First-principles data

PET-OMat-S (machine-learned potential) predicts that Mg$_2$RuFeO$_6$ in R3 (R3 configuration, 54% heteroatomic pairs) has a configurational energy relative to the ordered R3 structure containing 100% unlike pairs of -4.704 meV atom⁻¹.